Computed values

Within r2SCAN+rVV10, RaLi3Sb2 (space group C2/m) is found to have a Bader volume averaged over Li sites of 4.2 Å³, a Bader volume averaged over Ra sites of 34.6 Å³ and a Bader volume averaged over Sb sites of 56.3 Å³.